DFT results

PBEsol run on CuNa5O4 (space group C2/m) (remark: doubtful) finished: ε∞ (isotropic average) = 4.153, isotropically averaged refractive index n(λ → ∞) = 2.038
PBEsol run on Ba3ZrTi2O9 (space group P-3m1) finished: ε∞ (isotropic average) = 6.014, isotropically averaged refractive index n(λ → ∞) = 2.452, ne − no = -0.006
AM05 run on CdTlAs3O6 (space group R3) finished: ε∞ (isotropic average) = 3.908, isotropically averaged refractive index n(λ → ∞) = 1.977, ne − no = 0.017
PBEsol run on InLi2Na3O4 (space group C2) finished: ε∞ (isotropic average) = 3.501, isotropically averaged refractive index n(λ → ∞) = 1.871
PBEsol run on AsBaGa (space group P3m1), in the BaGaSb lattice (remark: doubtful) finished: ε∞ (isotropic average) = 22.55, isotropically averaged refractive index n(λ → ∞) = 4.748
r2SCAN run on AgHgI5Zn (space group P1) finished: ε∞ (isotropic average) = 4.285, isotropically averaged refractive index n(λ → ∞) = 2.070
r2SCAN+D3(BJ) run on lithium tetraselenophosphate (space group Pmn21), 1.5 GPa finished: ε∞ (isotropic average) = 4.702, isotropically averaged refractive index n(λ → ∞) = 2.168
PBEsol run on ordered Mg0.5Zn3.5SO3 (space group P3m1) (remark: doubtful) finished: ε∞ (isotropic average) = 5.102, isotropically averaged refractive index n(λ → ∞) = 2.259
PBEsol run on GaInSTe2 (space group Cc), -1.5% (001) biaxial strain, out-of-plane dimension fixed (remark: doubtful) finished: ε∞ (isotropic average) = 9.322, isotropically averaged refractive index n(λ → ∞) = 3.053
r2SCAN run on In2La2N7Sc3 (space group R3m), in the Y2Sc3In2N7 lattice (remark: doubtful) finished: ε∞ (isotropic average) = 9.579, isotropically averaged refractive index n(λ → ∞) = 3.095
r2SCAN run on Be2Zn2Te3Se (space group Pm) finished: ε∞ (isotropic average) = 6.999, isotropically averaged refractive index n(λ → ∞) = 2.646
r2SCAN run on Cs4Au2PAs (space group Amm2) (remark: doubtful) finished: ε∞ (isotropic average) = 6.308, isotropically averaged refractive index n(λ → ∞) = 2.511
r2SCAN run on Bi3Rh4SbZr4 (space group P-43m) (remark: doubtful) finished: ε∞ (isotropic average) = 16.68, isotropically averaged refractive index n(λ → ∞) = 4.084
PBEsol run on Mg2ZnCdPt2O8 (space group Imm2), -1% uniaxial strain along [010] (remark: doubtful) finished: ε∞ (isotropic average) = 5.354, isotropically averaged refractive index n(λ → ∞) = 2.314
r2SCAN+D3(BJ)-ATM run on ordered Ba0.25Sr0.5Ca0.25S (space group P2/m) finished: ε∞ (isotropic average) = 4.429, isotropically averaged refractive index n(λ → ∞) = 2.104
SG4 run on CaO6Sc2Zr (space group R3) finished: ε∞ (isotropic average) = 4.555, isotropically averaged refractive index n(λ → ∞) = 2.134, ne − no = -0.073